| formula | symmetry | functional | result |
|---|---|---|---|
| TiBO3 | C2/c | r²SCAN | cell volume V 188.0 Å³; number of atoms in the cell 20 |
| HfOs4Zn2Ge | P4/mmm | WC | unit cell volume (8 atoms) 115.5 Å³ |
| ScGaAl2P4 | P1 | LDA | volume of the unit cell (8 atoms) 168.9 Å³ |
| AgNiAsO4 | R-3 | r2SCAN+U | unit-cell volume (hexagonal axes) 567.8 Å³; number of atoms in the cell 42; volume per atom 13.52 Å³ |
| AgBiOTe | P4/nmm | GGA-PBEsol | cell volume (Z = 2) 163.9 Å³ |
| Ca2Ta2O7 | C2/m | PET-OMAD-S (machine-learned potential) | volume of the conventional unit cell (22 atoms) 350.1 Å³ |
| Co2F5 | Immm | r2SCAN+U | volume of the conventional unit cell 177.5 Å³; number of atoms in the cell 14 |
| Na2ScTe2F | Cmmm | PW91 | unit cell volume 309.6 Å³; number of formula units Z 2; volume per atom 25.80 Å³ |
| W2MoSi3Ge3 | C2 | LDA | cell volume 248.5 Å³; number of atoms in the cell 18 |
| MnP-type NiSi | - | GGA-PBEsol | cell volume (8 atoms) 94.46 Å³; volume per atom 11.81 Å³ |
| Mg3VS4 | P63/mmc | r2SCAN+rVV10 | unit-cell volume 273.4 Å³; number of formula units Z 2 |
| CdTaN2 | I41/amd | HSE | unit-cell volume (Z = 4) 187.8 Å³; volume per atom 11.74 Å³ |
| SnNbS2 | P21/c | r2SCAN+rVV10 | unit cell volume (Z = 4) 334.6 Å³ |
| RbIrS2 | R-3m | GGA-PBEsol | unit cell volume (hexagonal axes) 245.5 Å³; number of atoms in the cell 12 |
| Pb2Bi2Po2S3 | P-3m1 | r2SCAN+rVV10 | volume of the conventional unit cell (Z = 1) 270.4 Å³ |
| Fe2CoSn3 | Cmmm | PET-OMat-S (machine-learned potential) | cell volume V 213.2 Å³; number of atoms in the cell 12 |